crystal & space group & functional & result \\
\hline
Al2TeS2 & Cc & hybrid DFT (HSE06) & conventional cell volume (Z = 4) 508.0 Å³ \\
Ag1 Cu2 In1 O8 P2 & C2/m & DFT (r2SCAN) & conventional cell volume 342.9 Å³; number of formula units Z 2 \\
Ni1 Ru1 Ti1 Zn1 & Pmmm & PET-OMat-S (machine-learned potential) & conventional cell volume 53.39 Å³; number of formula units Z 1 \\
Mo1 Ni2 Zn1 & P4/mmm & DFT (r2SCAN) & conventional cell volume 48.91 Å³; number of atoms in the cell 4 \\
CuGa2O2(PO4) & C2 & hybrid DFT (HSE06) & conventional cell volume 289.6 Å³; number of formula units Z 2 \\
Sr2MgPuO6 & P21/c & DFT (r2SCAN) & conventional cell volume (20 atoms) 269.4 Å³; volume per atom 13.47 Å³ \\
cubic SrSnO3 & Pm-3m & PET-OMat-S (machine-learned potential) & conventional cell volume 69.54 Å³; number of formula units Z 1; volume per atom 13.91 Å³ \\
K2CuAuF6 & I4/mmm & PET-MAD-S 1.6 (machine-learned potential) & conventional cell volume (Z = 2) 309.4 Å³; volume per atom 15.47 Å³ \\
Cd1 Hf1 Ta1 & P4/nmm & DFT (PBEsol) & conventional cell volume 118.4 Å³; number of formula units Z 2 \\
rhombohedral TiF3 & R-3c & vdW-DF3-opt2 & conventional cell volume (hexagonal axes, Z = 6) 360.5 Å³ \\
Cd4 Cs1 O2 Rb3 Se4 & P1 & DFT (PBEsol) & conventional cell volume 380.9 Å³; number of formula units Z 1 \\
Co1 Zr3 & Cmcm & hybrid DFT (HSE06) & conventional cell volume 317.0 Å³; number of formula units Z 4; volume per atom 19.81 Å³ \\